r²SCAN run on Al₉Ca₄Mn₃Y₂ [P-3m1], (100) surface plane finished: surface energy per unit area = 1.16 J/m²
r²SCAN+rVV10 run on MnPt₇ [Fm-3m], (211) surface plane finished: surface energy per unit area = 2.41 J/m²
r²SCAN run on Pt2Si [I4/mmm], (001) surface finished: surface energy per unit area = 1.53 J/m²
r²SCAN+rVV10 run on O₄SeSi [Pna2₁], (210) surface plane (remark: may be polar) finished: surface energy per unit area = 0.68 J/m²